Computed values

compound & symmetry & case & method & remark & result \\
\hline
Al₄W & Cm, monoclinic & Na substitutional on W (Na_W) (11-fold site), on 1 of 6 sublattice sites & N12 & - & density of states N(E) averaged over approximately EF ± 0.4 eV 0.259 states/eV per atom \\
Sc5CoZn4 & P4/mmm & Hg substituting for Zn (8-fold site), 1 in 16 & r2SCAN+rVV10 & - & density of states N(E) averaged over approximately EF ± 0.4 eV 0.658 states/eV per atom; spin polarization near EF 4.23 %; maximum spin magnetic moment on a single atom 1.417 μ_B \\
W3MoGe2Si6 & Pm & - & GGA-PBEsol & - & density of states N(E) averaged over approximately EF ± 0.4 eV 0.159 states/eV per atom \\
Al₄In₂N₃As₃ & P3m1, trigonal & constrained to the Ga₂Al₄N₃As₃ lattice & HSE & - & density of states N(E) averaged over approximately EF ± 0.4 eV 0.049 states/eV per atom \\
BaSiGe & Amm2 & - & SOGGA & - & density of states N(E) averaged over approximately EF ± 0.4 eV 0.509 states/eV per atom; excess enthalpy over a mechanical mixture of P6/mmm BaSi₂ and P6/mmm BaGe₂ 24.45 meV/atom \\
W₅Se₆Te₄ & P3̄m1, trigonal & constrained to the Pt₅Se₆Te₄ lattice & r2SCAN+rVV10 & - & density of states N(E) averaged over approximately EF ± 0.4 eV 0.880 states/eV per atom; G_VRH 30.02 GPa; polycrystalline Young's modulus (Hill) 78.53 GPa; c11 91.14 GPa; c12 35.84 GPa; c13 73.47 GPa \\
Hf6InAl & P4/mmm & Pb substituting for Al, 1 in 4 & GGA-PBEsol & - & density of states N(E) averaged over approximately EF ± 0.4 eV 0.837 states/eV per atom \\
Mo₂TiWS₈ & Pmm2, orthorhombic & neutral Mo vacancy (V_Mo) (site 1 of 2), simulation box of 24 atoms & HSE06+D3(BJ) & - & density of states N(E) averaged over approximately EF ± 0.4 eV 0.384 states/eV per atom \\
Al₆Ni₃Pt₂Ir & P4mm, tetragonal & neutral Ir-on-Ni antisite (Ir_Ni) (next to 8 Al), simulation box of 48 atoms & rev-vdW-DF2 & - & density of states N(E) averaged over approximately EF ± 0.4 eV 0.372 states/eV per atom \\
Ti₇HfC₂N₂ & Pmm2, orthorhombic & - & DFT-LDA & - & density of states N(E) averaged over approximately EF ± 0.4 eV 0.606 states/eV per atom \\
Rh₃Y₂Si & R3̄m, rhombohedral & - & mBEEF & - & density of states N(E) averaged over approximately EF ± 0.4 eV 0.491 states/eV per atom \\
TaTi₆SiC₄ & P6̄m2, hexagonal & Nb substitutional on Ta (Nb_Ta), on 1 of 4 sublattice sites & r²SCAN & - & density of states N(E) averaged over approximately EF ± 0.4 eV 0.440 states/eV per atom \\
Al₂Ga₃N₄P & Cm, monoclinic & Ge substitutional on Ga (Ge_Ga) (next to 4 N), on 1 of 9 sublattice sites & SOGGA & - & density of states N(E) averaged over approximately EF ± 0.4 eV 0.150 states/eV per atom \\
TiCoScSi₂ & C2/m, monoclinic & neutral Sc-on-Ti antisite (Sc_Ti), simulation box of 30 atoms & DFT-LDA & - & density of states N(E) averaged over approximately EF ± 0.4 eV 0.674 states/eV per atom \\
RhIrMnTa & Pmmm, orthorhombic & - & HSE & doubtful: it relaxed to a cell whose proportions differ from the given one's by over 8% & density of states N(E) averaged over approximately EF ± 0.4 eV 0.327 states/eV per atom; spin polarization near EF -66.25 %; maximum spin magnetic moment on a single atom 4.136 μ_B; excess enthalpy over a mechanical mixture of P4/mmm TaMnIr₂ and P4/mmm TaMnRh₂ -5.353 meV/atom \\
GaIn₄Mg₂ & P1, triclinic & - & DFT-LDA & - & density of states N(E) averaged over approximately EF ± 0.4 eV 0.407 states/eV per atom \\